DFT results

HgPd$_2$Ca$_2$ in #71 / r2SCAN / R at λ = 450 nm: 42 % / R at λ = 550 nm: 53 % / R at λ = 633 nm: 55 % / R at λ = 650 nm: 55 %
Sn$_2$RhLa (001) surface in #63, terminated by Sn2RhLa over Sn2RhLa / r2SCAN / electron work function: 4.00 eV
BaPb3Cl8 in I4/mmm / r2SCAN+rVV10 / VB1–VB2 splitting: 0.01 eV
SnAlLiSiN$_4$ in #82 / the RPA on the rivals' mixture (on r2SCAN's orbitals) / ΔE$_{RPA}$ relative to the competing phase mixture: 22 meV/atom